Formula; Space group; Theory; Result
Zn(OH)2; P21; r²SCAN+rVV10; signed distance to the hull of all other phases (positive above) 29 meV/atom
Li2VBeH6; P-1; DFT-r2SCAN; signed distance to the hull of all other phases (positive above) 30 meV/atom
BaSrH2I2; P4mm; DFT-r2SCAN; signed distance to the hull of all other phases (positive above) 17 meV/atom
Lu2Au3Hg; P4mm; DFT-r2SCAN; "signed distance to the hull of all other phases (positive above) 0 meV/atom; D(EF) 0.23 per eV per atom"
YIr2P2; C2; DFT-r2SCAN; "signed distance to the hull of all other phases (positive above) 38 meV/atom; D(EF) 0.32 per eV per atom"
CsCd; R-3m; r²SCAN+rVV10; "signed distance to the hull of all other phases (positive above) 28 meV/atom; D(EF) 0.73 per eV per atom"
ordered ZrBr1.5Cl0.5; Pm; r²SCAN+rVV10; signed distance to the hull of all other phases (positive above) 24 meV/atom
MnNbI6; P-31m; r²SCAN+U+rVV10; signed distance to the hull of all other phases (positive above) 30 meV/atom
LiPdH2; P4/mmm; DFT-r2SCAN; "signed distance to the hull of all other phases (positive above) 9 meV/atom; D(EF) 0.11 per eV per atom"
GeP2S; Pmn21; r²SCAN+rVV10; signed distance to the hull of all other phases (positive above) 49 meV/atom
ReAlSi; Cm; r²SCAN+rVV10; signed distance to the hull of all other phases (positive above) 36 meV/atom
Sb2O3; Pnma; DFT-r2SCAN; signed distance to the hull of all other phases (positive above) 14 meV/atom